Computed values

orthorhombic KRe₃O₂N₄ (Amm2, No. 38)
functional: DFT-r2SCAN
density ρ: 7.97 g cm⁻³
decomposition energy (negative if stable): -7 meV per atom
E_coh: 5.57 eV/atom

monoclinic Tl₂Re₃Se₆ (C2/c, No. 15)
functional: DFT-r2SCAN
density ρ: 8.83 g cm⁻³
decomposition energy (negative if stable): -70 meV per atom
E_coh: 4.33 eV/atom

hexagonal CaPd₂Zn₃ (P6/mmm, No. 191)
functional: DFT-r2SCAN
density ρ: 7.19 g cm⁻³
decomposition energy (negative if stable): -49 meV per atom
E_coh: 3.05 eV/atom
Fermi-level density of states: 0.39 per eV per atom

tetragonal Li₄Hf₁₆Pd₁₇Sn₁₇ (I4̄, No. 82)
functional: DFT-r2SCAN
density ρ: 10.24 g cm⁻³
decomposition energy (negative if stable): -4 meV per atom
E_coh: 5.07 eV/atom

LaPtBe (I41md)
functional: DFT-r2SCAN
density ρ: 9.27 g cm⁻³
Fermi-level density of states: 0.676 per eV per atom

cubic LuZrRu₆B (F4̄3m, No. 216)
functional: DFT-r2SCAN
density ρ: 11.19 g cm⁻³
E_coh: 6.28 eV/atom
Fermi-level density of states: 1.36 per eV per atom

monoclinic Cs₂S₂O₅ (C2/c, No. 15)
functional: r²SCAN+rVV10
density ρ: 3.50 g cm⁻³
decomposition energy (negative if stable): 165 meV per atom
E_coh: 4.12 eV/atom

orthorhombic caesium tetrabromozincate (Pnma, No. 62)
functional: r²SCAN+rVV10
density ρ: 4.20 g cm⁻³
decomposition energy (negative if stable): -18 meV per atom
E_coh: 2.99 eV/atom

monoclinic GeOsS (P2₁/c, No. 14)
functional: DFT-r2SCAN
density ρ: 10.13 g cm⁻³
E_coh: 5.22 eV/atom

ThNi3Zn2 (P6/mmm)
functional: DFT-r2SCAN
density ρ: 9.97 g cm⁻³
E_coh: 4.15 eV/atom
Fermi-level density of states: 0.55 per eV per atom

orthorhombic Na₅Al₄F₁₇ (Immm, No. 71)
functional: DFT-r2SCAN
density ρ: 2.82 g cm⁻³
decomposition energy (negative if stable): 71 meV per atom
E_coh: 4.84 eV/atom

tetragonal InPaO₄ (I4₁/amd, No. 141)
functional: DFT-r2SCAN
density ρ: 9.14 g cm⁻³
E_coh: 6.32 eV/atom

L21 Ru₂FeSn
functional: DFT-r2SCAN
density ρ: 10.58 g cm⁻³
decomposition energy (negative if stable): -41 meV per atom
E_coh: 5.23 eV/atom
Fermi-level density of states: 0.47 per eV per atom

CuBe2CrO4 (R-3m)
functional: r²SCAN+U
density ρ: 4.72 g cm⁻³
decomposition energy (negative if stable): 43 meV per atom

orthorhombic Co₂MnS₆ (Pnnm, No. 58)
functional: DFT-PBE
density ρ: 4.82 g cm⁻³
decomposition energy (negative if stable): 6 meV per atom
E_coh: 4.03 eV/atom
Fermi-level density of states: 0.36 per eV per atom

rhombohedral europium(II) orthophosphate (R3̄m, No. 166)
functional: DFT-r2SCAN
density ρ: 6.47 g cm⁻³
E_coh: 5.86 eV/atom

monoclinic Rb₂CuCl₆ (C2/c, No. 15)
functional: DFT-r2SCAN
density ρ: 2.57 g cm⁻³
decomposition energy (negative if stable): 60 meV per atom
E_coh: 2.71 eV/atom

InTe (C2/m)
functional: r²SCAN+rVV10
density ρ: 5.78 g cm⁻³
decomposition energy (negative if stable): 46 meV per atom
E_coh: 2.97 eV/atom
measured: InTe (tetragonal, I4/mcm): density = 6.29 g/cm³

tetragonal manganese nickel nitride (P4/mmm, No. 123)
functional: DFT-r2SCAN
density ρ: 6.67 g cm⁻³
decomposition energy (negative if stable): 10 meV per atom
E_coh: 4.23 eV/atom
Fermi-level density of states: 0.36 per eV per atom

hexagonal LiCrSe₂ (P6₃mc, No. 186)
functional: DFT-r2SCAN
density ρ: 4.87 g cm⁻³
decomposition energy (negative if stable): 8 meV per atom
E_coh: 3.64 eV/atom

tetragonal lithium metaborate (I4̄2d, No. 122)
functional: DFT-r2SCAN
density ρ: 2.90 g cm⁻³
decomposition energy (negative if stable): -25 meV per atom
E_coh: 5.92 eV/atom
measured: LiBO2 (P21/c): density = 2.18 g/cm³

hexagonal PtPb (P6₃/mmc, No. 194)
functional: DFT-r2SCAN
density ρ: 14.97 g cm⁻³
E_coh: 4.56 eV/atom
Fermi-level density of states: 0.47 per eV per atom

monoclinic Na₅Li₂P₅O₁₆ (C2/c, No. 15)
functional: r²SCAN+rVV10
density ρ: 2.61 g cm⁻³
decomposition energy (negative if stable): 44 meV per atom
E_coh: 5.01 eV/atom

monoclinic GeIr₂Se₂S (Pc, No. 7)
functional: r²SCAN+rVV10
density ρ: 10.11 g cm⁻³
decomposition energy (negative if stable): 37 meV per atom
E_coh: 5.10 eV/atom

hexagonal SrIn₂ (P6₃/mmc, No. 194)
functional: DFT-r2SCAN
density ρ: 5.90 g cm⁻³
decomposition energy (negative if stable): -64 meV per atom
E_coh: 2.82 eV/atom
Fermi-level density of states: 0.11 per eV per atom

Cs3LaF6 (Fm-3m)
functional: DFT-r2SCAN
density ρ: 4.04 g cm⁻³
decomposition energy (negative if stable): 84 meV per atom
E_coh: 4.58 eV/atom

cubic Nb₃Fe₃C (Fd3̄m, No. 227)
functional: DFT-r2SCAN
density ρ: 8.01 g cm⁻³
decomposition energy (negative if stable): 3 meV per atom
E_coh: 6.11 eV/atom
Fermi-level density of states: 0.50 per eV per atom

double perovskite Ca₂LuTaO₆
functional: r²SCAN+rVV10
density ρ: 6.97 g cm⁻³
decomposition energy (negative if stable): -14 meV per atom
E_coh: 6.98 eV/atom

tetragonal Pt₈In₂Po (P4/mmm, No. 123)
functional: DFT-r2SCAN
density ρ: 17.09 g cm⁻³
decomposition energy (negative if stable): 59 meV per atom
E_coh: 5.07 eV/atom
Fermi-level density of states: 0.50 per eV per atom

cubic PrMn₇O₁₂ (Im3̄, No. 204)
functional: r²SCAN+U
density ρ: 5.70 g cm⁻³
decomposition energy (negative if stable): 10 meV per atom
Fermi-level density of states: 0.14 per eV per atom

ThPdSn (Pnma)
functional: DFT-r2SCAN
density ρ: 10.66 g cm⁻³
decomposition energy (negative if stable): 95 meV per atom
E_coh: 5.29 eV/atom
Fermi-level density of states: 0.44 per eV per atom

rhombohedral Zr₂CN (R3̄m, No. 166)
functional: DFT-PBEsol
density ρ: 7.047 g cm⁻³
mean nearest-neighbour distance: 2.304 Å
a-axis length: 3.263 Å
unit-cell edge length c: 15.98 Å
average distance from the Zr site to its 6 nearest neighbors: 2.307 Å